| Crystal | Space group | Case | Functional | Remark | Result |
|---|---|---|---|---|---|
| tetragonal ordered In0.5Al0.5P | P-4m2 | In on the Al site, defect formation energy minimized over growth conditions | r2SCAN with HSE06 band edges | - | ΔEf(q = 0) with the Fermi energy at the VBM -0.02 eV |
| anti-bixbyite trimagnesium dinitride | - | vacancy on the N sublattice, Wyckoff position 8a at (0, 0, 0), chemical potentials most favourable to the defect | r2SCAN with HSE06 band edges | - | ΔEf(q = +3) with the Fermi energy at the VBM -2.48 eV; ΔEf(q = +2) with the Fermi energy at the VBM -2.19 eV; ΔEf(q = +1) with the Fermi energy at the VBM -1.10 eV; ΔEf(q = 0) with the Fermi energy at the VBM 1.62 eV |
| monoclinic Mg2Te2O7 | Cm | vacancy on the O sublattice, 4b site (0.39, 0.19, 0.68), in equilibrium with the compound's decomposition products | r2SCAN with HSE06 band edges | further charges may be stable; From another starting structure this defect rearranged the whole cell, so a lower form exists, its energies are upper limits, and its levels may be wrong | ΔEf(q = +2) with the Fermi energy at the VBM -2.82 eV; ΔEf(q = +1) with the Fermi energy at the VBM -0.58 eV; ΔEf(q = 0) with the Fermi energy at the VBM 0.84 eV |
| 2H ε-gallium monoselenide | - | substitutional Br impurity at the Se site, Wyckoff position 2g (0, 0, 0.35), chemical potential limit giving the lowest defect formation energy | r2SCAN+rVV10 with HSE06 band edges | - | ΔEf(q = +1) with the Fermi energy at the VBM 0.16 eV; ΔEf(q = 0) with the Fermi energy at the VBM 1.34 eV; ΔEf(q = -1) with the Fermi energy at the VBM 2.62 eV |
| tetragonal Bi4AgF13 | I-4 | H in an interstitial position, defect formation energy minimized over growth conditions | r2SCAN with HSE06 band edges | - | ΔEf(q = +1) with the Fermi energy at the VBM -1.54 eV; ΔEf(q = 0) with the Fermi energy at the VBM 2.83 eV; ΔEf(q = -1) with the Fermi energy at the VBM 5.43 eV |
| antifluorite dicalcium germanide | - | substitutional As impurity at the Ge site, defect formation energy minimized over growth conditions | r2SCAN with HSE06 band edges | - | ΔEf(q = +1) with the Fermi energy at the VBM -1.02 eV; ΔEf(q = 0) with the Fermi energy at the VBM -0.02 eV |
| monoclinic HfAs8O18 | C2/c | H in an interstitial position, defect formation energy minimized over growth conditions | r2SCAN with HSE06 band edges | - | ΔEf(q = +1) with the Fermi energy at the VBM -1.21 eV; ΔEf(q = 0) with the Fermi energy at the VBM 1.95 eV; ΔEf(q = -1) with the Fermi energy at the VBM 4.60 eV |
| orthorhombic Ca2Si | Pnma | Li on Ca's site, site 4c at 0.15 0.25 0.58, in the growth that favours it most | r2SCAN with HSE06 band edges | - | ΔEf(q = 0) with the Fermi energy at the VBM 0.67 eV; ΔEf(q = -1) with the Fermi energy at the VBM 0.68 eV |
| alpha-trisilicon tetranitride | P31c | substitutional Sb impurity at the Si site, 6c site (0.08, 0.51, 0), most favorable growth conditions for this defect | r2SCAN with HSE06 band edges | - | ΔEf(q = +1) with the Fermi energy at the VBM 1.92 eV; ΔEf(q = 0) with the Fermi energy at the VBM 5.43 eV; ΔEf(q = -1) with the Fermi energy at the VBM 8.17 eV; ΔEf(q = -2) with the Fermi energy at the VBM 13.64 eV; ΔEf(q = -3) with the Fermi energy at the VBM 19.63 eV |
| ullmannite-type IrBiSe | - | substitutional Br impurity at the Se site, defect formation energy minimized over growth conditions | r2SCAN with HSE06 band edges | further charges may be stable | ΔEf(q = +1) with the Fermi energy at the VBM 0.61 eV; ΔEf(q = 0) with the Fermi energy at the VBM 1.78 eV |
| monoclinic Al4Y2Sr6O15 | C2 | substitutional Si impurity at the Al site, 4c site (0.01, 0.5, 0.23), most favorable growth conditions for this defect | r2SCAN with HSE06 band edges | further charges may be stable | ΔEf(q = +1) with the Fermi energy at the VBM -3.74 eV; ΔEf(q = -1) with the Fermi energy at the VBM 6.73 eV |
| tetragonal YBa2HO3 | P4/nmm | vacancy on the O sublattice, 2c site (0.25, 0.25, 0.92), most favorable growth conditions for this defect | r2SCAN with HSE06 band edges | further charges may be stable | ΔEf(q = +2) with the Fermi energy at the VBM -5.95 eV; ΔEf(q = +1) with the Fermi energy at the VBM -3.05 eV; ΔEf(q = 0) with the Fermi energy at the VBM 0.52 eV; ΔEf(q = -1) with the Fermi energy at the VBM 4.91 eV; ΔEf(q = -2) with the Fermi energy at the VBM 9.41 eV |
| ZnSnSb2 | I-42d | Sb on Zn's site, in the growth that favours it most | r2SCAN+rVV10 with HSE06 band edges | further charges may be stable | ΔEf(q = +2) with the Fermi energy at the VBM 1.36 eV |
| Cu2MgSnSe4 | I-4 | Mg vacancy, in the growth that favours it most | r2SCAN with HSE06 band edges | further charges may be stable | ΔEf(q = +1) with the Fermi energy at the VBM 1.92 eV; ΔEf(q = 0) with the Fermi energy at the VBM 1.74 eV; ΔEf(q = -1) with the Fermi energy at the VBM 1.96 eV; ΔEf(q = -2) with the Fermi energy at the VBM 2.25 eV |
| hawleyite (cadmium monosulfide) | - | Mo in an interstitial position, defect formation energy minimized over growth conditions | r2SCAN with HSE06 band edges | further charges may be stable | ΔEf(q = +1) with the Fermi energy at the VBM 2.27 eV |
| orthorhombic Ag2GeO3 (silver metagermanate) | P212121 | vacancy on the O sublattice, 4a position, fractional coordinates 0.15, 0.92, 0.96, equilibrated with the crystal's decomposition phases | r2SCAN with HSE06 band edges | further charges may be stable | ΔEf(q = 0) with the Fermi energy at the VBM 1.67 eV |